{"formula": "niobium vanadium telluride NbV₃Te₈", "sg": "Cm", "xc": "r²SCAN+rVV10", "bulk modulus [GPa]": 30}
{"formula": "calcium yttrium copper germanide Ca₂YCu₄Ge₄", "sg": "Immm", "xc": "r2SCAN meta-GGA", "bulk modulus [GPa]": 88}
{"formula": "barium molybdenum oxide Ba₃Mo₂O₈", "sg": "C2", "xc": "r²SCAN+U", "bulk modulus [GPa]": 58}
{"formula": "Sc₂TiNiCu₂Al₃", "sg": "Amm2", "xc": "r2SCAN meta-GGA", "bulk modulus [GPa]": 118}